Task: estimate the r²SCAN+U+rVV10 shifted to the HSE06 gap result for Cs2MoBrCl6 in P-1.
Answer: refractive index extrapolated to infinite wavelength 2.14, optical permittivity ε_opt 4.57, index of refraction at 589 nm 2.14, long-wavelength birefringence 0.593, Δn at 589 nm 0.167 and lowest photon energy with direct absorption coefficient α_dir ≥ 1 μm⁻¹ 1.24 eV

Q: What does r²SCAN+rVV10 shifted to the HSE06 gap give for CsLiZrBr6 in P-31c?
A: The refractive index extrapolated to infinite wavelength is 1.81, the optical permittivity ε_opt is 3.27, the index of refraction at 589 nm is 1.87, the long-wavelength birefringence is 0.003, the Δn at 589 nm is 0.008 and the Abbe number is 18.